First-principles data

r2SCAN with the coupling to phonons predicts that DyCu4Zn2 [I4/mmm] has an electronic specific heat coefficient γ calculated with r2SCAN of 10.53 mJ/(mol K²).
r2SCAN with the coupling to phonons gives ScNi2Ge [No. 194] an electronic specific heat coefficient γ calculated with r2SCAN of 6.29 mJ/(mol K²).
r2SCAN with the coupling to phonons predicts that Sc4Ir7Si6 [Im-3m] has an electronic specific heat coefficient γ calculated with r2SCAN of 18.64 mJ/(mol K²).
r2SCAN with the coupling to phonons predicts that NbGa3 [I4/mmm] has an electronic specific heat coefficient γ calculated with r2SCAN of 1.69 mJ/(mol K²).
r2SCAN with the coupling to phonons predicts that HfTi2N3 [No. 71] has an electronic specific heat coefficient γ calculated with r2SCAN of 10.12 mJ/(mol K²).
r2SCAN with the coupling to phonons gives ZrNbC2 [No. 166] an electronic specific heat coefficient γ calculated with r2SCAN of 4.67 mJ/(mol K²).
r2SCAN with the coupling to phonons predicts that Ti5In2C3 [R-3m] has an electronic specific heat coefficient γ calculated with r2SCAN of 7.39 mJ/(mol K²).
r2SCAN with the coupling to phonons gives Zr6PbTe [No. 200] an electronic specific heat coefficient γ calculated with r2SCAN of 59.40 mJ/(mol K²).
r2SCAN with the coupling to phonons gives Li3B4C4 [P2/m] an electronic specific heat coefficient γ calculated with r2SCAN of 9.87 mJ/(mol K²).